First-principles data

Task: estimate the r²SCAN+rVV10 result for the cesium mercury phosphide Cs4HgP2 in R-3m.
Answer: modulus of elasticity in shear 6 GPa and Young's modulus 17 GPa

Task: estimate the r²SCAN+rVV10 result for BaMg2Se3 in Immm.
Answer: modulus of elasticity in shear 27.9 GPa, Young's modulus 70.6 GPa, Poisson's ratio ν 0.27, ρ 4.48 g cm⁻³, inverse volume compressibility 50.2 GPa and universal anisotropic index 0.25

Task: estimate the DFT (r2SCAN) result for intermetallic SrZn3In in I4mm.
Answer: modulus of elasticity in shear 21.1 GPa, Young's modulus 55.8 GPa, Poisson's ratio ν 0.32, ρ 6.01 g cm⁻³, inverse volume compressibility 52.8 GPa and universal anisotropic index 0.63

Task: estimate the DFT (r2SCAN) result for Co2C (dicobalt carbide) in Pnnm.
Answer: modulus of elasticity in shear 115 GPa, Young's modulus 298 GPa, Poisson's ratio ν 0.30, ρ 7.98 g cm⁻³, inverse volume compressibility 245 GPa and universal anisotropic index 0.27
As measured, it has a density of 7.67 g/cm³ (X-ray density).

Task: estimate the r²SCAN+rVV10 result for the calcium zirconium tin nitride Ca9Zr5Sn4N18 in C2/m.
Answer: modulus of elasticity in shear 117 GPa and Young's modulus 285 GPa

Q: What does r²SCAN+rVV10 give for Cd8Te7S in F-43m?
A: The modulus of elasticity in shear is 14 GPa and the Young's modulus is 37 GPa.

Q: What does DFT (r2SCAN) give for Hf2Co3InSn in R3m?
A: The modulus of elasticity in shear is 83 GPa and the Young's modulus is 205 GPa.

Task: estimate the DFT (r2SCAN) result for V2Rh9Pd in P4/mmm.
Answer: modulus of elasticity in shear 147 GPa, Young's modulus 373 GPa, Poisson's ratio ν 0.27, ρ 11.5 g cm⁻³, inverse volume compressibility 267 GPa and universal anisotropic index 0.40

Q: What does DFT (r2SCAN) give for the magnesium manganese boride MgMnB4 in Pbam?
A: The modulus of elasticity in shear is 169 GPa and the Young's modulus is 392 GPa.

Q: What does DFT (r2SCAN) give for intermetallic Hf2FePd9 in P4/mmm?
A: The modulus of elasticity in shear is 86.7 GPa, the Young's modulus is 226 GPa, the Poisson's ratio ν is 0.30, the ρ is 12.4 g cm⁻³, the inverse volume compressibility is 190 GPa and the universal anisotropic index is 0.41.

Task: estimate the DFT (r2SCAN) result for MoMnP in Pnma.
Answer: modulus of elasticity in shear 107 GPa, Young's modulus 273 GPa, Poisson's ratio ν 0.27, ρ 7.92 g cm⁻³, inverse volume compressibility 198 GPa and universal anisotropic index 0.47

Q: What does DFT (r2SCAN) give for Hf3Sn2C2 in P-3m1?
A: The modulus of elasticity in shear is 89 GPa and the Young's modulus is 221 GPa.

Q: What does r²SCAN+rVV10 give for the barium scandium indium selenide Ba2ScInSe5 in Cmc2_1?
A: The modulus of elasticity in shear is 23.9 GPa, the Young's modulus is 60.4 GPa, the Poisson's ratio ν is 0.26, the ρ is 5.33 g cm⁻³, the inverse volume compressibility is 41.4 GPa and the universal anisotropic index is 0.36.

Q: What does DFT (r2SCAN) give for the hafnium titanium nitride Hf2TiN3 in Immm?
A: The modulus of elasticity in shear is 171 GPa, the Young's modulus is 422 GPa, the Poisson's ratio ν is 0.23, the ρ is 11.2 g cm⁻³, the inverse volume compressibility is 260 GPa and the universal anisotropic index is 0.27.

Task: estimate the DFT (r2SCAN) result for FeCoAl4 in P4/mmm.
Answer: modulus of elasticity in shear 110 GPa and Young's modulus 263 GPa

Task: estimate the r²SCAN+U result for Co2Fe3V(PO4)6 in P1.
Answer: modulus of elasticity in shear 52.9 GPa, Young's modulus 141 GPa, Poisson's ratio ν 0.34, ρ 3.50 g cm⁻³, inverse volume compressibility 142 GPa and universal anisotropic index 0.43

Task: estimate the DFT (r2SCAN) result for Ag4Au3Cd4 in Immm.
Answer: modulus of elasticity in shear 21 GPa and Young's modulus 59 GPa

Task: estimate the r²SCAN+U result for IrCrSbO6 in P4_2nm.
Answer: modulus of elasticity in shear 108 GPa, Young's modulus 281 GPa, Poisson's ratio ν 0.31, ρ 7.90 g cm⁻³, inverse volume compressibility 238 GPa and universal anisotropic index 1.9

Q: What does r²SCAN+rVV10 give for C4H6CaN6O8P2 in P2_1/c?
A: The modulus of elasticity in shear is 14.5 GPa, the Young's modulus is 35.4 GPa, the Poisson's ratio ν is 0.22, the ρ is 2.03 g cm⁻³, the inverse volume compressibility is 18.9 GPa and the universal anisotropic index is 4.2.

Q: What does DFT (r2SCAN) give for the hafnium titanium nitride HfTiN in Cmmm?
A: The modulus of elasticity in shear is 114 GPa, the Young's modulus is 289 GPa, the Poisson's ratio ν is 0.27, the ρ is 9.64 g cm⁻³, the inverse volume compressibility is 207 GPa and the universal anisotropic index is 1.3.

Q: What does r²SCAN+U give for the copper palladium oxide CuPdO2 in I4_122?
A: The modulus of elasticity in shear is 41 GPa and the Young's modulus is 114 GPa.

Task: estimate the r²SCAN+rVV10 result for BrF (bromine monofluoride) in Cmc2_1.
Answer: modulus of elasticity in shear 5 GPa and Young's modulus 12 GPa

Q: What does DFT (r2SCAN) give for ScWIr6 in P4/mmm?
A: The modulus of elasticity in shear is 201 GPa, the Young's modulus is 499 GPa, the Poisson's ratio ν is 0.24, the ρ is 19.5 g cm⁻³, the inverse volume compressibility is 317 GPa and the universal anisotropic index is 0.42.

Q: What does r²SCAN+rVV10 give for PSe in P21/c?
A: The modulus of elasticity in shear is 8 GPa and the Young's modulus is 19 GPa.

Task: estimate the r²SCAN+rVV10 result for NbS2BrCl in P-1.
Answer: modulus of elasticity in shear 15.8 GPa, Young's modulus 40.1 GPa, Poisson's ratio ν 0.27, ρ 3.91 g cm⁻³, inverse volume compressibility 23.5 GPa and universal anisotropic index 6.4

Task: estimate the DFT (r2SCAN) result for the lithium calcium iodide Li2CaI4 in P4_122.
Answer: modulus of elasticity in shear 7 GPa and Young's modulus 19 GPa

Task: estimate the DFT (r2SCAN) result for HfNbIr2 in P4/mmm.
Answer: modulus of elasticity in shear 86.8 GPa, Young's modulus 233 GPa, Poisson's ratio ν 0.34, ρ 16.5 g cm⁻³, inverse volume compressibility 245 GPa and universal anisotropic index 0.54

Task: estimate the DFT (r2SCAN) result for the lutetium manganese boride LuMn3B2 in P6/mmm.
Answer: modulus of elasticity in shear 114 GPa and Young's modulus 273 GPa

Q: What does DFT (r2SCAN) give for RaBi2O6 in P-31m?
A: The modulus of elasticity in shear is 30.7 GPa, the Young's modulus is 80.9 GPa, the Poisson's ratio ν is 0.32, the ρ is 7.52 g cm⁻³, the inverse volume compressibility is 68.6 GPa and the universal anisotropic index is 1.2.

Task: estimate the r²SCAN+rVV10 result for intermetallic CsAgIn4 in P4/nmm.
Answer: modulus of elasticity in shear 10 GPa and Young's modulus 27 GPa

Q: What does DFT (r2SCAN) give for intermetallic Sc4MnPt5 in P4/mmm?
A: The modulus of elasticity in shear is 45.0 GPa, the Young's modulus is 123 GPa, the Poisson's ratio ν is 0.37, the ρ is 11.7 g cm⁻³, the inverse volume compressibility is 154 GPa and the universal anisotropic index is 0.89.

Q: What does r²SCAN+rVV10 give for the magnesium zinc arsenide Mg2ZnAs2 in P3m1?
A: The modulus of elasticity in shear is 32 GPa and the Young's modulus is 83 GPa.